Calculated properties

With OFR2, we obtain for Ta₆C₃N (R3) a density of states within about 0.2 eV of the Fermi energy of 0.458 states/eV per atom.

With r²SCAN, we obtain for LiTl(SeO₄)₂ (C2/m) a r²SCAN bandgap excluding SOC of 2.05 eV.

Calculations on ScInSe₃ (Cmc2₁) with r2SCAN and r2SCAN+rVV10 (remark: signs depend on the cell's orientation) yield a lattice contribution to the linear electro-optic coefficient r13 of 1.11 pm/V, a lattice contribution to the linear electro-optic coefficient r23 of 1.61 pm/V, a lattice contribution to the linear electro-optic coefficient r33 of 2.24 pm/V, a lattice contribution to the linear electro-optic coefficient r42 of 0.45 pm/V and a lattice contribution to the linear electro-optic coefficient r51 of -0.83 pm/V.

With r2SCAN+U, we obtain for SrCrVO₅ (C2/c) (for T = 300 K) a phononic part of the thermal conductivity for heat flow along the crystallographic a axis of 4.3 W/m·K, a κL along b of 3.8 W/m·K and a c-axis phonon thermal conductivity kph of 4.3 W/m·K.

Calculations on BaSrRh2Ge2 (P4mm) with r2SCAN+rVV10 yield an Im ε_inter at ħω = 0.5 eV of 30, an Im ε_inter at ħω = 0.75 eV of 21, an Im ε_inter at ħω = 1 eV of 25, an Im ε_inter at ħω = 1.25 eV of 14, an Im ε_inter at ħω = 1.5 eV of 17 and an Im ε_inter at ħω = 2 eV of 12.

Calculations on RhPt₆Au (C2/m) with r²SCAN yield a rhodium site moment of 1.13 μ_B and a gold site moment of 0.07 μ_B.

Calculations on Ti₁₀Si₃As₃ (P6̄2m) with r²SCAN yield a compression modulus of 142 GPa.

Calculations on KPuO₂(CO₃) (P6₃/mmc) (for T = 300 K) with r²SCAN yield a median MFP of heat-carrying phonons of 12 nm, a median velocity of the phonons responsible for heat conduction of 2.3 km s⁻¹ and a κ-weighted median phonon relaxation time of 5.0 ps.

With HSE, we obtain for K₂Dy₄Cu₄Se₉ (C2/m) (remark: 4f levels left out) a calculated bandgap energy of 1.55 eV.

With r²SCAN, we obtain for MgIn12Bi3 (P4/mmm) a first-neighbor distance r(In–In) of 3.24 Å, a dNN(Mg–In) of 3.24 Å and a dNN(In–Bi) of 3.31 Å.

With r²SCAN, we obtain for Zn₃FeCr₈S₁₆ (R3m) (for T = 600 K) a phononic part of the thermal conductivity for heat flow along the crystallographic a axis of 6.5 W/m·K, a κL along b of 6.5 W/m·K and a c-axis phonon thermal conductivity kph of 7.5 W/m·K.

With SCAN+rVV10, we obtain for Ta2Nb2Ni5 (Immm) (remark: doubtful: it includes the strain energy of another functional's geometry) a formation enthalpy of -0.10 eV per atom.